ZrAu₃ (space group Pmmn) by r2SCAN meta-GGA => highest mode slope 2.7 cm-1/GPa, highest mode Gruneisen parameter 2.40, least Gruneisen parameter of modes from 50 cm-1 1.9, bulk modulus 157 GPa
La₃Ga₅SnO₁₄ (space group P321) by r2SCAN meta-GGA => highest mode slope 4.6 cm-1/GPa, highest mode Gruneisen parameter 0.82, least Gruneisen parameter of modes from 50 cm-1 -1.15, bulk modulus 137 GPa